According to r²SCAN, Cr₂MnRu (P4mm) has an interband ε2 (3 eV) of 27 and an interband ε2 (5 eV) of 11.
At the r2SCAN+rVV10 level, La4Bi2N (I4/mmm) shows an interband ε2 (0.5 eV) of 32, an interband ε2 (0.75 eV) of 21, an interband ε2 (1 eV) of 13, an interband ε2 (1.25 eV) of 9.7, an interband ε2 (1.5 eV) of 6.4 and an interband ε2 (2 eV) of 8.4.
At the r²SCAN level, ScHfRuRh (P4mm) shows an interband ε2 (3 eV) of 11 and an interband ε2 (5 eV) of 14.
According to r²SCAN, V₂Ru₃Ir₃ (P6̄m2) has an interband ε2 (3 eV) of 35 and an interband ε2 (5 eV) of 11.
At the r²SCAN level, ScNi₂Sb₂ (P4/nmm) shows an interband ε2 (3 eV) of 11 and an interband ε2 (5 eV) of 8.4.
According to r²SCAN, SrInGe (P6₃/mmc) has an interband ε2 (3 eV) of 16 and an interband ε2 (5 eV) of 5.6.
At the r²SCAN level, La₄MgAg (P4/mmm) shows an interband ε2 (0.5 eV) of 55, an interband ε2 (0.75 eV) of 50, an interband ε2 (1 eV) of 41, an interband ε2 (1.25 eV) of 32, an interband ε2 (1.5 eV) of 28 and an interband ε2 (2 eV) of 20.
At the r²SCAN level, Y4PtZn2Al (R-3m) shows an interband ε2 (0.5 eV) of 65, an interband ε2 (0.75 eV) of 40, an interband ε2 (1 eV) of 22, an interband ε2 (1.25 eV) of 19, an interband ε2 (1.5 eV) of 20 and an interband ε2 (2 eV) of 16.
According to r²SCAN, MgRuAl (I4mm) has an interband ε2 (3 eV) of 11 and an interband ε2 (5 eV) of 12.
According to r²SCAN, Pd₆Cu₂Ag (Fmmm) has an interband ε2 (3 eV) of 9.4 and an interband ε2 (5 eV) of 5.5.
According to r²SCAN, La3Ir4Zn7 (C2/m) has an interband ε2 (3 eV) of 14 and an interband ε2 (5 eV) of 7.1.
At the r²SCAN level, LaZn4Ga3 (P4/mmm) shows an interband ε2 (0.5 eV) of 60, an interband ε2 (0.75 eV) of 40, an interband ε2 (1 eV) of 28, an interband ε2 (1.25 eV) of 18, an interband ε2 (1.5 eV) of 14 and an interband ε2 (2 eV) of 24.
At the r²SCAN level, SrAgSn₄ (P2₁/m) shows an interband ε2 (0.5 eV) of 138, an interband ε2 (0.75 eV) of 84, an interband ε2 (1 eV) of 59, an interband ε2 (1.25 eV) of 46, an interband ε2 (1.5 eV) of 35 and an interband ε2 (2 eV) of 20.
According to r²SCAN, CePt₄In (F4̄3m) has an interband ε2 (3 eV) of 18 and an interband ε2 (5 eV) of 9.6.
According to r²SCAN, Pt5AgZn4 (P4/mmm) has an interband ε2 (0.5 eV) of 28, an interband ε2 (0.75 eV) of 22, an interband ε2 (1 eV) of 19, an interband ε2 (1.25 eV) of 16, an interband ε2 (1.5 eV) of 16 and an interband ε2 (2 eV) of 14.
According to r2SCAN+rVV10, Ca₇Bi₃O₂ (Cmmm) has an interband ε2 (0.5 eV) of 15, an interband ε2 (0.75 eV) of 11, an interband ε2 (1 eV) of 6.3, an interband ε2 (1.25 eV) of 2.2, an interband ε2 (1.5 eV) of 1.2 and an interband ε2 (2 eV) of 3.7.